Computed values

[r2SCAN+rVV10] orthorhombic GeO (germanous oxide) [Pca2_1], at T = 300 K: lattice thermal conductivity = 12 W/(m K), isotopically pure lattice thermal conductivity = 13 W/(m K), lattice thermal conductivity in 100 nm grains = 6.7 W/(m K), lattice thermal diffusivity = 5.8 mm²/s, isochoric heat capacity = 2.15 MJ/(m³ K), heat capacity weighted anharmonic linewidth percent of frequency = 1.5
[r2SCAN] orthorhombic lanthanum gallium oxide La3GaO6 [Cmc2_1], at T = 600 K: lattice thermal conductivity (a) = 1.7 W/(m K), lattice thermal conductivity (b) = 1.5 W/(m K), lattice thermal conductivity (c) = 2.3 W/(m K)